First-principles data

[revPBE+D3] CeIr2 [Fd-3m]: net moment = 0.00 μB/formula unit
[revTPSS] MgAg5 [Cmmm]: net moment = 0.00 μB/formula unit
[DFT-LDA] Ni2PdPt [#139]: net moment = 2.07 μB/formula unit
[r2SCAN+rVV10] Cd2P2O7 [P-1]: net moment = 0.00 μB/formula unit
[r2SCAN+rVV10] AgBSe3Zn [#4]: net moment = 0.00 μB/formula unit
[r²SCAN] MgNi [#227] (remark: the magnetic order is undecided): net moment = 0.00 μB/formula unit
[r2SCAN+U] MgO6V3 [#1]: net moment = 5.0 μB/formula unit
[r2SCAN+rVV10] C3Cl6 [#8]: net moment = 0.00 μB/formula unit